Calculated properties

Q: What does DFT-r2SCAN give for orthorhombic CaPtAl₄ (Pmma, No. 51)?
A: The theoretical band gap Eg is 0.00 eV.

Q: What does DFT-PBEsol give for rhombohedral MgCd₃S₂Se₂ (R3m, No. 160) ((0001) in-plane biaxial strain of +3%, no out-of-plane cell relaxation)?
A: The energy difference ΔE with respect to the unstrained lattice is 17.46 meV atom⁻¹ and the mean in-plane stress (negative in compression) is 4.531 GPa.

Q: What does DFT-r2SCAN give for orthorhombic Y₄RhGa₃ (Pmm2, No. 25)?
A: The C44 is 28.6 GPa, the C55 is 34.5 GPa and the C66 is 56.3 GPa.

Q: What does DFT-r2SCAN give for orthorhombic Ti₄AgN₂ (Cmcm, No. 63)?
A: The CIE 1976 lightness is 77, the CIELAB a* is 2, the CIELAB yellow-blue coordinate b* is 2 and the metric chroma C*ab is 3.